First-principles data

CuC$_{3}$N$_{3}$H$_{4}$Br in No. 2, CB electrons / HSE06 + spin-orbit coupling / S at carrier concentration 1e+18 cm⁻³ and T = 600 K -759 μV/K / S at carrier concentration 1e+19 cm⁻³ and T = 600 K -561 μV/K / S at carrier concentration 1e+20 cm⁻³ and T = 600 K -362 μV/K / S at carrier concentration 1e+21 cm⁻³ and T = 600 K -165 μV/K
F$_{3}$O$_{3}$V$_{2}$ in No. 1 / r2SCAN+U / elastic stiffness C44 52.9 GPa / elastic stiffness C55 49.6 GPa / elastic stiffness C66 51.6 GPa / elastic stiffness C14 20.9 GPa / elastic stiffness C15 -5.4 GPa / elastic stiffness C16 -5.7 GPa
In$_{4}$LaRu, slab cut parallel to the (001) plane, approximately 15 Å thick, indexed in the unit cell of the ordered structure / HSE06 / work function φ 3.38 eV
SeBr2 in Fd-3m / r2SCAN+rVV10 / mean Bader charge on selenium atoms 0.21 e / mean Bader charge on bromine atoms -0.11 e
Fe3B in Cmcm / r2SCAN + spin-orbit coupling / spin contribution to the magnetization 2.13 T; vs experimental value: Fe3B (phase not stated): saturation magnetisation = 1.6 T (298 K)
Ge$_{2}$SeSn$_{2}$Te$_{3}$ in No. 6, uniaxial strain ∥ [010]: +1.6% / rev-vdW-DF2 / strain energy 0.884 meV atom⁻¹ / uniaxial stress σ (positive in tension) 0.626 GPa
KSrP in R-3m / r2SCAN (remark: doubtful) / harmonic average of the effective mass of holes over crystal directions 1.694 m₀
MgTe$_{2}$Zn in No. 6 / HSE06 / unit-cell parameter a 7.297 angstrom / cell parameter along the b axis 8.900 angstrom / lattice parameter c 7.715 angstrom / calculated density 4.572 g/cm3 / average nearest-neighbor distance 2.693 angstrom / angle β between the conventional lattice vectors a and c 90.00 degrees
cubic iridium(110)/cubic copper tantalum sulfide (110) / r2SCAN+rVV10 / closest atomic contact across the interface 2.20 angstrom / interface dipole potential -0.939 eV
Ca$_{4}$Ge$_{4}$O$_{11}$ in No. 1 / HSE06 / calculated band gap E$_{g}$ 3.08 eV
Pt$_{3}$Rh in No. 123 / r2SCAN / DOS at the Fermi level (SOC included) 1.22 per eV per atom / atomisation energy per atom including spin-orbit effects 5.20 eV per atom
Ca$_{4}$Ga$_{2}$Ge$_{5}$ in No. 10 / r2SCAN / absorptive part of the interband relative permittivity at 3 eV 11 / absorptive part of the interband relative permittivity at 5 eV 7.3
Bi5TiNbWO15 in C2 / r2SCAN / formation enthalpy -2.05 eV per atom
Ag$_{2}$Br$_{8}$NpPb in No. 2 / HSE06 / calculated band gap E$_{g}$ 1.79 eV
Rb2Pt3S4 in Fmmm, Cr on Pt's site, site 8e at 0.25 0.25 0 / r2SCAN+rVV10 with HSE06 band edges (remark: further charges may be stable) / zero-phonon line (ZPL) for electron capture at q = +1 1.91 eV / relaxation energy for electron capture in charge state +1 0.29 eV / average phonon energy ⟨ħω⟩ for electron trapping at a defect of charge +1 13 meV / Huang–Rhys factor (lower bound) for electron capture in the +1 charge state 23.0 / classical barrier height E$_{b}$ for radiationless electron capture at defect charge +1 2.22 eV / E$_{em}$ (radiative e⁻ capture, initial charge +1) 1.61 eV
bismuth oxide in No. 45 / DD-RSH-CAM with spin-orbit coupling / calculated band gap E$_{g}$ 3.42 eV; vs experimental value: Bi2O3 (phase not stated): band gap = 2.8 eV (300 K, direct)